Calculated properties

Crystal	Space group	Method	Result
AlHF2	Ima2	GGA-PBE	cell volume V (Z = 4) 180.0 Å³
CsSbO2	C2/c	GGA-PBEsol	unit cell volume (Z = 4) 372.3 Å³
Ni2TiIn	Fm-3m	HSEsol	cell volume V 216.2 Å³; number of formula units Z 4
ThScGe4	No. 38	r2SCAN meta-GGA	cell volume V (12 atoms) 252.4 Å³
Sc2BiSb5S12	P1	GGA-PBEsol	unit cell volume 500.4 Å³; number of atoms in the cell 20
BiScTe3	No. 160	PET-OMAD-S (machine-learned potential)	unit-cell volume (hexagonal axes) 453.6 Å³; number of atoms in the cell 15; volume per atom 30.24 Å³
NaCdCl3	No. 221	GGA-PBEsol	volume of the conventional unit cell 135.4 Å³; number of formula units Z 1; volume per atom 27.07 Å³
Y6Al2CN	No. 123	SevenNet-0 (machine-learned potential)	volume of the conventional unit cell (10 atoms) 229.1 Å³
TaNbO2I4	No. 1	r²SCAN+rVV10	unit-cell volume 215.6 Å³; number of formula units Z 1
Ca2Pd2Au15	R-3m	r2SCAN meta-GGA	unit cell volume (hexagonal axes) 1098 Å³; number of formula units Z 3; volume per atom 19.26 Å³
Sc2FeSi2	No. 71	r2SCAN meta-GGA	unit cell volume 163.1 Å³; number of formula units Z 2
TlOsO3	No. 148	r2SCAN meta-GGA	unit cell volume (hexagonal axes) 531.3 Å³; number of formula units Z 6
BiInS3	P21/m	r²SCAN+rVV10	cell volume V 248.4 Å³; number of formula units Z 2
MgCd2Ir9	No. 44	GGA-PBEsol	volume of the conventional unit cell (Z = 2) 353.1 Å³
Sn2Pb5Si	No. 25	vdW-DF2	volume of the unit cell (8 atoms) 348.9 Å³; volume per atom 43.62 Å³
MgCd2ZnSe4	No. 82	GGA-PBE	conventional cell volume (16 atoms) 438.2 Å³
RbBiCdSe3	P21/m	r²SCAN+rVV10	unit cell volume (Z = 2) 383.8 Å³
TiP2H8Br6	No. 164	r²SCAN+rVV10	cell volume V (Z = 1) 311.8 Å³; volume per atom 18.34 Å³
Zr3N2	No. 160	PET-MAD-S 1.6 (machine-learned potential)	volume of the unit cell (hexagonal axes) 222.0 Å³; number of atoms in the cell 15; volume per atom 14.80 Å³
Tl2VF6	No. 225	MACE-MPA-0 (machine-learned potential)	cell volume V 691.8 Å³; number of atoms in the cell 36
OsHCl6	No. 12	r²SCAN+D3(BJ)	conventional cell volume 366.7 Å³; number of formula units Z 2; volume per atom 22.92 Å³
PbF4	No. 121	r2SCAN meta-GGA	unit-cell volume (10 atoms) 120.0 Å³
CsBa2SnS4Cl	No. 14	HSE06 hybrid DFT	cell volume V 1137 Å³; number of atoms in the cell 36
B2 RuTi	Pm-3m	PET-OMAD-S (machine-learned potential)	unit cell volume 28.21 Å³; number of atoms in the cell 2
Al8PAs4Sb3	R3m	GGA-PBEsol	unit-cell volume (hexagonal axes) 1195 Å³; number of formula units Z 3
CuOBr	Pna21	HSE06+D3(BJ)	cell volume V (48 atoms) 928.2 Å³
CaSnO2	No. 99	DFT-LDA	volume of the unit cell 66.02 Å³; number of atoms in the cell 4
Mn18VO20	No. 111	r²SCAN+U	unit cell volume (Z = 1) 525.7 Å³
Cs2PbClBr5	No. 107	GGA-PBEsol	conventional cell volume (18 atoms) 631.8 Å³
YScCu2Si2	No. 44	PET-OMat-S (machine-learned potential)	volume of the unit cell 416.5 Å³; number of formula units Z 4
BAl2As2Sb	No. 8	GGA-PBE	cell volume V 262.8 Å³; number of formula units Z 2; volume per atom 21.90 Å³
Zr2Se5S	No. 6	r²SCAN+D3(BJ)	unit cell volume 187.5 Å³; number of formula units Z 1